DFT results

At the r2SCAN meta-GGA level, TaNi4Pt (F-43m, No. 216) shows an interband ε_2 at 3 eV of 22 and an interband ε_2 at 5 eV of 7.9.
According to r2SCAN meta-GGA, HfFe4P12 (Im-3, No. 204) has an interband ε_2 at 0.5 eV of 0.07, an interband ε_2 at 0.75 eV of 0.21, an interband ε_2 at 1 eV of 16, an interband ε_2 at 1.25 eV of 23, an interband ε_2 at 1.5 eV of 17 and an interband ε_2 at 2 eV of 17.
At the r2SCAN meta-GGA level, Ti2TaMo3 (Cmmm, No. 65) shows an interband ε_2 at 3 eV of 18 and an interband ε_2 at 5 eV of 16.
At the r2SCAN meta-GGA level, ScNiCu2 (I-4m2, No. 119) shows an interband ε_2 at 0.5 eV of 12, an interband ε_2 at 0.75 eV of 14, an interband ε_2 at 1 eV of 21, an interband ε_2 at 1.25 eV of 28, an interband ε_2 at 1.5 eV of 24 and an interband ε_2 at 2 eV of 24.